Compound; Space group; Theory; Remark; Result
TaNb3O8; Cmmm; PET-OMAD-S (machine-learned potential); -; unit cell volume (24 atoms) 280.6 Å³
Ba2CuO3; Immm; DFT (LDA); -; unit cell volume (Z = 2) 194.5 Å³
cubic Laves phase ZrMo2; -; DFT (LDA); -; "conventional cell volume (Z = 8) 419.8 Å³; volume per atom 17.49 Å³"
PbSi3C2Ge2; P3m1; rVV10; -; unit-cell volume (Z = 1) 137.4 Å³
Mn2In3; P4/m; MACE-MPA-0 (machine-learned potential); not the ground state; volume of the conventional unit cell (10 atoms) 196.5 Å³
MgIrP; P21/c; PET-MAD-S 1.6 (machine-learned potential); -; "cell volume V 183.7 Å³; number of atoms in the cell 12; volume per atom 15.31 Å³"
SbBr; P21/m; r²SCAN+rVV10; -; unit cell volume (8 atoms) 264.7 Å³
CeRuIn2; Cmcm; DFT-r2SCAN; -; "unit cell volume 359.4 Å³; number of atoms in the cell 16; volume per atom 22.46 Å³"
V2F7; C2/c; r²SCAN+U; -; "conventional cell volume 514.4 Å³; number of formula units Z 4"
Y2CdZrO6; P21/c; DFT-PBE; -; "volume of the conventional unit cell (20 atoms) 282.8 Å³; volume per atom 14.14 Å³"
TlBH4; P42/nmc; r²SCAN0; -; cell volume (Z = 2) 156.6 Å³
AlSb; Pa-3; AM05; -; "volume of the unit cell 425.6 Å³; number of formula units Z 8; volume per atom 26.60 Å³"
La6CoIn; C2/m; DFT-r2SCAN; -; volume of the conventional unit cell (Z = 2) 528.5 Å³
In2Ga3N4Sb; R3m; DFT-r2SCAN; -; "cell volume V (hexagonal axes) 496.6 Å³; number of formula units Z 3"
Zn2VN3; Cmc21; DFT-HSE06; -; unit-cell volume (24 atoms) 276.5 Å³
Zr2Ti2BiSb; I4mm; DFT-r2SCAN; -; volume of the unit cell (12 atoms) 255.2 Å³